Calculations on SrMg2ZnGa (I4mm) with r²SCAN (remark: metallic, and in good metals electrons carry most of the heat) yield a bulk over shear modulus of 2.66, a longitudinal sound speed of 4.11 km/s, a transverse sound speed of 2.05 km/s, a mean sound speed of 2.30 km/s, a Debye temperature of 238 K and a minimum lattice thermal conductivity of 0.55 W/(m K).
Calculations on NaCl-type BaO with HSE06 yield a volume of 21.2 Å³/atom.